Computed values

Formula & Symmetry & Theory & Net magnetic moment [μB per formula unit] \\
\hline
Cs2CrSe2 & Ibam & r2SCAN+rVV10 & 0.00 \\